* Ba₂SnMo₂N₄ (P1̄, #2): r2SCAN meta-GGA cell volume 737.3 Å³, number of formula units Z 4